First-principles data

At the PBEsol+DMFT level, Ru2Co3 (C2/m) shows a largest persistent d-electron local moment in the paramagnet of 0.851 μ_B, a largest instantaneous d-electron local moment of 1.645 μ_B and a quasiparticle mass enhancement of 1.965.